DFT results

PET-OMat-S (machine-learned potential) predicts that KAg3SnSe4 (P-43m) (remark: without LO-TO splitting) has a highest zone-center phonon frequency of 234 cm⁻¹.
r2SCAN meta-GGA predicts that a Mo-on-Ti substitution in TiIrRhIn (I-4m2) (1 in every 8 substituted) has a density of states within about 0.4 eV of the Fermi level of 0.382 states/eV per atom, a spin polarisation near the Fermi level of 13.92 % and a largest spin moment on one atom of 0.909 μB.
GGA-PBEsol predicts that BaMnSb (P4/nmm) (remark: not the ground state) has a volume of 28.2 Å³ per atom.
r2SCAN meta-GGA gives marcasite-type ruthenium dinitride (P = 3 GPa) a volume of 8.9 Å³ per atom.